Within DFT (PBE), tetragonal tin monophosphide is found to have a unit cell volume of 91.17 Å³, a number of atoms in the cell of 4 and a volume per atom of 22.79 Å³. MgLa2Y (I-4m2) was studied in r2SCAN+SOC, where its unit cell volume equals 260.4 Å³ and its number of formula units Z equals 2. Bi2PdHfSe6 (P-1, #2) was studied in r2SCAN+rVV10, where its unit cell volume equals 2178 Å³ and its number of atoms in the cell equals 80. antiperovskite Sc3InN (Pm-3m, #221) was studied in DFT (LDA), where its unit cell volume equals 84.01 Å³ and its number of atoms in the cell equals 5.